First-principles data

We ran r2SCAN+rVV10 on cubic SrTiO3 (Pm-3m) and found that its crystal density is 5.15 g/cm³ and its E_coh is 6.61 eV/atom. As measured, it has a density of 5.13 g/cm³ (synthetic).
When In1 Y4 Zn3 (No. 166) is calculated with DFT (r2SCAN), the crystal density is 5.84 g/cm³, the energy relative to competing phases is 17 meV/atom, the E_coh is 3.36 eV/atom and the DOS at the Fermi level is 0.86 per eV per atom.
When Cu1 Zr2 (No. 12) is calculated with DFT (r2SCAN), the crystal density is 6.99 g/cm³, the energy relative to competing phases is 45 meV/atom, the E_coh is 5.17 eV/atom and the DOS at the Fermi level is 0.93 per eV per atom.
We ran DFT (r2SCAN) on rhombohedral LaAlO3 (R-3c) and found that its crystal density is 6.52 g/cm³, its energy relative to competing phases is -69 meV/atom and its E_coh is 6.82 eV/atom. Measurements on LaAlO3 (R-3c) find a density of 6.51 g/cm³ (pseudocubic perovskite, single crystal, 298 K).
We ran DFT (r2SCAN) on glassy cobalt-boron (69 at.% Co and 31 at.% B) (remark: a learned potential made the glass) and found that its volumetric mass density is 8.04 g/cm³.
We ran r2SCAN+rVV10 on Mn2VS6 (C2/m) and found that its crystal density is 3.59 g/cm³.
We ran r2SCAN+rVV10 on germanium-silicon-tellurium-sulfur glass (44 at.% Ge, 13 at.% Si, 13 at.% Te and 30 at.% S) (remark: a learned potential made the glass) and found that its volumetric mass density is 3.95 g/cm³.
We ran r2SCAN+rVV10 on In1 K1 Te2 (No. 140) and found that its crystal density is 4.98 g/cm³ and its E_coh is 3.01 eV/atom.
When a disordered solid solution of Zn0.75Co0.25TiO3 (No. 148) is calculated with r2SCAN+U, the crystal density is 5.13 g/cm³ and the volume expansion relative to Vegard's rule is 0.0 %.
We ran DFT (r2SCAN) on Ni2 P2 Sc1 (No. 164) and found that its crystal density is 5.20 g/cm³, its energy relative to competing phases is 36 meV/atom, its E_coh is 5.00 eV/atom and its DOS at the Fermi level is 0.83 per eV per atom.
We ran DFT (r2SCAN) on MAX-phase V2GaC and found that its crystal density is 6.44 g/cm³, its energy relative to competing phases is -57 meV/atom and its DOS at the Fermi level is 0.59 per eV per atom. Experimentally, V2GaC (P63/mmc) has a density of 6.39 g/cm³ (theoretical density from lattice parameters).
When Al3 Ta4 Ti1 (No. 69) is calculated with DFT (r2SCAN), the crystal density is 10.47 g/cm³, the ⟨dNN⟩ is 2.861 angstrom, the unit-cell edge length a is 5.721 angstrom, the cell length b is 8.199 angstrom, the c lattice constant is 11.53 angstrom and the mean distance d_avg of the 12 nearest atoms from the Ta site is 2.880 angstrom.
When Ti4Fe3Ir (P4/mmm) is calculated with DFT (r2SCAN), the crystal density is 8.38 g/cm³.
When Ta19.1Al13.3O67.6 glass is calculated with r2SCAN+rVV10 (remark: a learned potential made the glass), the mass per unit volume is 6.261 g/cm³, the E is 100.313 GPa, the mean coordination of the cations is 5.234, the average bond distance is 1.910 angstrom and the formation energy per atom (E_form) is -3.077 eV/atom.
When Cl2 F4 K2 Re1 (No. 139) is calculated with DFT (r2SCAN), the crystal density is 3.04 g/cm³, the energy relative to competing phases is 60 meV/atom and the E_coh is 4.02 eV/atom.
When Re6 Ta1 Zn2 Zr3 (No. 156) is calculated with DFT (r2SCAN), the crystal density is 14.11 g/cm³, the energy relative to competing phases is 68 meV/atom, the E_coh is 6.43 eV/atom and the DOS at the Fermi level is 0.40 per eV per atom.
When O7 Rb1 Tl3 V2 (No. 156) is calculated with DFT (r2SCAN), the crystal density is 6.29 g/cm³, the energy relative to competing phases is -12 meV/atom and the E_coh is 4.80 eV/atom.
When W2C (tungsten semicarbide) (No. 129) is calculated with vdW-DF-cx, the crystal density is 17.31 g/cm³, the energy relative to competing phases is 182 meV/atom and the DOS at the Fermi level is 0.39 per eV per atom. Experimentally, W2C (phase not stated) has a density of 17.15 g/cm³ (given as specific gravity).
We ran r2SCAN+rVV10 on K1 Se3 U1 (No. 62) and found that its crystal density is 5.71 g/cm³, its energy relative to competing phases is 64 meV/atom and its E_coh is 4.40 eV/atom.
We ran r2SCAN+rVV10 on Zn16.5In11.5Sn10.3Ga2.9O58.8 glass (remark: a learned potential made the glass) and found that its volumetric mass density is 6.19 g/cm³.
We ran DFT (r2SCAN) on Cu1 Ge1 La3 (No. 12) and found that its crystal density is 6.27 g/cm³.
We ran r2SCAN+rVV10 on romarchite (stannous oxide) and found that its crystal density is 6.49 g/cm³ and its E_coh is 4.54 eV/atom. Experimentally, SnO (P4/nmm) has a density of 6.4 g/cm³ (tetragonal, PbO (red) type, X-ray) and a cohesive energy of 833 kJ/mol (heats of formation).
We ran r2SCAN+rVV10 on As1 Au1 C1 (No. 2) and found that its crystal density is 9.54 g/cm³, its energy relative to competing phases is 66 meV/atom, its E_coh is 4.81 eV/atom and its DOS at the Fermi level is 0.20 per eV per atom.
When Al3 Hf3 N1 (No. 227) is calculated with DFT (r2SCAN), the crystal density is 9.41 g/cm³, the energy relative to competing phases is 37 meV/atom, the E_coh is 5.82 eV/atom and the DOS at the Fermi level is 0.41 per eV per atom.